Calculated properties

NiTcBr6 (P-31m) / r2SCAN+U+rVV10 / Ni 3d PDOS per atom integrated over occupied states 8.4 / occupied Ni 3d band center relative to the valence band maximum -3.49 eV / Tc 4d PDOS per atom integrated over occupied states 5.3 / occupied Tc 4d band center relative to the valence band maximum -2.80 eV / Br 4p PDOS per atom integrated over occupied states 5.3 / occupied Br 4p band center relative to the valence band maximum -2.01 eV